| Formula | Space group | Functional | Result |
|---|---|---|---|
| MgCdTe2 | I-42d | PBEsol+D3 | cell volume 534.3 Å³; number of formula units Z 4 |
| SbGa3Al2N6 | Cm | PET-OMat-S (machine-learned potential) | unit cell volume (24 atoms) 295.5 Å³; volume per atom 12.31 Å³ |
| AuAgPdSn | Ama2 | PET-OMAD-S (machine-learned potential) | unit-cell volume 275.9 Å³; number of atoms in the cell 16 |
| ScCoFeGe2 | F222 | PBEsol | unit cell volume (20 atoms) 289.2 Å³; volume per atom 14.46 Å³ |
| Bi3SbTe6 | Pm | r²SCAN+rVV10 | conventional cell volume (Z = 1) 345.2 Å³ |
| Ca4GaSn3 | Pmm2 | r²SCAN+rVV10 | cell volume (Z = 1) 231.8 Å³ |
| MgAg2SnSe4 | I-42m | r²SCAN | unit cell volume (16 atoms) 438.7 Å³ |
| CdZnTe2 | P-4m2 | r²SCAN | unit cell volume 127.1 Å³; number of formula units Z 1; volume per atom 31.78 Å³ |
| ScNi2Si2 | I4/mmm | LDA | volume of the conventional unit cell 131.7 Å³; number of atoms in the cell 10 |
| Hg4Ag5 | I4/mmm | PBEsol | cell volume V (18 atoms) 336.0 Å³ |
| Ta5NbIr4Pt2Al4Sb2 | C222 | r²SCAN | cell volume 674.3 Å³; number of formula units Z 2 |
| Lu2Mg2NiCuBi4 | R3m | HSE06+D3 | conventional cell volume (hexagonal axes) 691.8 Å³; number of formula units Z 3 |
| HfNb2C2 | Immm | r²SCAN+SOC | cell volume 138.8 Å³; number of formula units Z 2 |
| InAl5PAs5 | Pmm2 | HSE06 | unit-cell volume 279.3 Å³; number of atoms in the cell 12 |
| TiNbRu3Ga | Amm2 | PET-OMat-S (machine-learned potential) | cell volume (Z = 2) 178.6 Å³ |
| ScInS3 | R-3 | r²SCAN+rVV10 | volume of the unit cell (hexagonal axes, Z = 6) 644.1 Å³ |
| BaCdCu2Zn | I-4m2 | BEEF-vdW | unit-cell volume (Z = 2) 233.5 Å³ |
| Sr2GaSbO6 | I4/m | MACE-MPA-0 (machine-learned potential) | unit-cell volume 254.2 Å³; number of formula units Z 2 |
| HfPb2 | Cmcm | TM | cell volume (12 atoms) 292.3 Å³ |
| Pd7Sn8 | P2/m | PBEsol | cell volume V (15 atoms) 294.5 Å³; volume per atom 19.63 Å³ |
| AgAu4 | C2/m | r²SCAN | unit cell volume (10 atoms) 174.8 Å³; volume per atom 17.48 Å³ |
| Ga3Mo2S7 | P-6 | r²SCAN+rVV10 | cell volume V (Z = 2) 496.3 Å³ |
| cuprite cuprous oxide | - | PBEsol | conventional cell volume 75.79 Å³; number of formula units Z 2 |
| Sc2TiN2 | Immm | r²SCAN | cell volume V (Z = 2) 129.5 Å³ |
| Cs2RbNbSe4 | P2_12_12_1 | HSEsol | cell volume V (Z = 4) 1191 Å³; volume per atom 37.23 Å³ |
| Zr2Ge | I4/mcm | PET-MAD-S 1.6 (machine-learned potential) | unit cell volume (12 atoms) 242.2 Å³ |
| GdSiO | C2/m | r²SCAN | conventional cell volume 213.7 Å³; number of atoms in the cell 12; volume per atom 17.81 Å³ |
| Th2O2Te3 | P4mm | r²SCAN+rVV10 | cell volume (Z = 1) 179.8 Å³; volume per atom 25.68 Å³ |
| Ba2Au3Bi | Fmmm | r²SCAN | volume of the conventional unit cell 1485 Å³; number of formula units Z 8 |
| Ru3CoAl6 | P3m1 | SevenNet-l3i5 (machine-learned potential) | volume of the conventional unit cell 151.5 Å³; number of atoms in the cell 10 |
| chalcopyrite cadmium silicon phosphide | - | optB86b-vdW | volume of the unit cell (16 atoms) 340.8 Å³ |
| Ge2Sc2Te5 | Cm | PBE | unit cell volume (18 atoms) 531.0 Å³ |